Simulation summary

| crystal | space group | method | real dielectric function ε<sub>1</sub>(633 nm) | imaginary part of the dielectric function at 633 nm |
|---|---|---|---|---|
| CaY | R-3m | DFT-r2SCAN | -8.2 | 14 |